{"compound": "crystalline W on an a-HfSiO₄ substrate, interfacial oxygen 7 nm⁻²", "method": "r2SCAN with HSE06 band edges", "remark": "a learned potential made the glass; doubtful", "φBp [eV]": 3.949}
{"compound": "Nb2PdAl", "space_group": "P4/mmm", "method": "r2SCAN meta-GGA", "abs. cross section per particle volume (small sphere in water, 400–700 nm) [μm²/μm³]": 15, "abs. cross section per particle volume (small sphere in water, 700–1350 nm) [μm²/μm³]": 4.0}
{"compound": "MgLaNi₂Bi₂", "space_group": "P3̄m1", "method": "mBEEF", "V/N [A^3/atom]": 21}
{"compound": "Sc₁₂Ni₅Al", "space_group": "Immm", "method": "r2SCAN meta-GGA", "ħω_p [eV]": 1.82, "r.m.s. Fermi speed [×10⁵ m/s]": 1.65, "λ × ρ0 [×10⁻¹⁶ Ω m²]": 27.5, "lowest Drude plasma frequency [eV]": 1.45, "maximum plasma frequency [eV]": 2.23, "ρ × λ (best axis) [×10⁻¹⁶ Ω m²]": 21.1}
{"compound": "Pb2CdO2Cl2", "space_group": "C2/m", "system": "(20-3) surface, ending in Cl over O", "method": "r2SCAN+rVV10", "surface energy per unit area [J/m²]": 0.4}
{"compound": "NaAgCdSnO₄", "space_group": "I4̄", "method": "r2SCAN meta-GGA", "remark": "without LO-TO splitting", "highest Γ-point phonon frequency [1/cm]": 648}
{"compound": "Sr₂LiSi", "space_group": "Amm2", "method": "HSE06 hybrid DFT", "electronic density of states near the Fermi level (within about 0.2 eV) [states/eV per atom]": 0.638, "mean magnitude of the group velocity on the Fermi surface [10⁵ m/s]": 3.235}
{"compound": "CsPrS₂", "space_group": "R3̄m", "system": "holes in the valence band", "method": "HSE06 hybrid DFT", "600 K Seebeck coefficient when doped to 1e+18 carriers per cubic centimeter [μV K⁻¹]": 719, "600 K Seebeck coefficient when doped to 1e+19 carriers per cubic centimeter [μV K⁻¹]": 521, "600 K Seebeck coefficient when doped to 1e+20 carriers per cubic centimeter [μV K⁻¹]": 328, "600 K Seebeck coefficient when doped to 1e+21 carriers per cubic centimeter [μV K⁻¹]": 165}
{"compound": "MgGeAs₂", "space_group": "I4̄2d", "system": "Se_Ge, 1 in 8", "method": "GW (G0W0@HSE06)", "calculated largest gap near EF [eV]": 0.778, "calculated ε(lowest unoccupied) − ε(highest occupied) [eV]": 0.778}
{"compound": "Li₃LuO₃", "space_group": "P2₁/m", "method": "r2SCAN meta-GGA", "V/N [A^3/atom]": 10}
{"compound": "WO3", "space_group": "R3c", "experiment": "WO3 (P21/c): bulk modulus 27 GPa", "method": "r2SCAN meta-GGA", "bulk elastic modulus [GPa]": 41}
{"compound": "SrCa₅Zn₆", "space_group": "Cmmm", "system": "(010) slab, 7.8 Å film", "method": "BEEF-vdW", "electronic density of states near the Fermi level (within about 0.2 eV) [states/eV per atom]": 0.932}
{"compound": "BaIn(BO3)F2", "space_group": "P63/m", "method": "r2SCAN meta-GGA", "upper limit of the phonon spectrum [1/cm]": 1354, "frequency of the highest longitudinal optical (LO) mode at the Γ point [1/cm]": 1354, "average phonon wavenumber [1/cm]": 390, "TD derived from the average phonon frequency [K]": 749, "largest phonon band gap [1/cm]": 337, "ZPVE [meV per atom]": 72.6}
{"compound": "BiSbTe₃", "space_group": "R3m", "system": "conduction-band electrons", "method": "HSE06 + spin-orbit coupling", "peak relaxation-time-normalized power factor at 300 K [×10¹⁰ W/(m K² s)]": 6.7, "peak relaxation-time-normalized power factor at 600 K [×10¹⁰ W/(m K² s)]": 14, "peak relaxation-time-normalized power factor at 900 K [×10¹⁰ W/(m K² s)]": 33}
{"compound": "monoclinic ZrO₂(111̄) covered by monoclinic TaON(111̄)", "method": "r2SCAN+rVV10 with HSE06 band edges", "VBO (TaON relative to ZrO₂) [eV]": 1.16, "CBO (TaON relative to ZrO₂) [eV]": -0.968}
{"compound": "CsKCo₂Br₆", "space_group": "C2/c", "method": "r2SCAN+U+rVV10", "number of 5p electrons per cesium atom in filled states": 6.0, "centroid of the occupied Cs 5p PDOS (E_VBM = 0) [eV]": -6.64, "number of 3p electrons per potassium atom in filled states": 6.0, "centroid of the occupied K 3p PDOS (E_VBM = 0) [eV]": -11.68, "number of 3d electrons per cobalt atom in filled states": 7.3, "centroid of the occupied Co 3d PDOS (E_VBM = 0) [eV]": -3.16}
{"compound": "Cs4I3Cl", "space_group": "Cmmm", "method": "r2SCAN+rVV10", "effective mass of electrons along the crystallographic a axis [m_e]": 0.37, "electron mass parallel to the b-axis [m_e]": 0.38, "electron effective mass along [001] [m_e]": 0.38}
{"compound": "La2Au3Zn4Ga", "space_group": "P-4m2", "method": "r2SCAN meta-GGA", "Ga NQCC (absolute value) [MHz]": 30.9, "highest-frequency Ga NQR line [MHz]": 15.5}
{"compound": "BaYAgTe₃", "space_group": "Cmcm", "system": "Sr_Ag, in the growth that favours it most", "method": "r2SCAN+rVV10 with HSE06 band edges", "energy of defect formation with the Fermi level at the gap centre [eV]": 2.43}
{"compound": "natrochalcite-type NaCo₂Mo₂O₁₀H₃", "system": "(001) slab, terminated by O over half a plane of Na and Mo", "method": "r2SCAN+U", "surface energy per unit area [J/m²]": 0.4}
{"compound": "beta-Ga₂O₃", "space_group": "C2/m", "system": "Gaᵢ–S_O", "method": "HSE06 hybrid DFT", "remark": "S_O–Ga_i(+5) may not be converged; S_O–Ga_i(+3) may not be converged", "(5+/3+) defect level above the top of the valence band [eV]": 0.91, "(5+/3+) defect level below the bottom of the conduction band [eV]": 3.28}
{"compound": "Sr₂ScSbO₆", "space_group": "C2/m", "method": "r2SCAN meta-GGA", "mean Bader basin volume V_Bader of Sr [Å^3]": 16.1, "mean Bader basin volume V_Bader of Sc [Å^3]": 8.1, "mean Bader basin volume V_Bader of Sb [Å^3]": 8.6, "mean Bader basin volume V_Bader of O [Å^3]": 13.6}
{"compound": "ScMnTiSi₂", "space_group": "C2/m", "method": "PET-OMat-S (machine-learned potential)", "formation energy from the elements [eV/atom]": -0.6}
{"compound": "Ta₂NbGa₂", "space_group": "P4/mbm", "method": "SevenNet-l3i5 (machine-learned potential)", "modulus of rigidity (Hill average) [GPa]": 69.72, "Hill-averaged Young's modulus [GPa]": 185.7, "elastic stiffness constant C11 [GPa]": 265.8, "elastic stiffness constant C12 [GPa]": 137.1, "elastic stiffness constant C13 [GPa]": 152.1, "elastic stiffness constant C33 [GPa]": 238.7}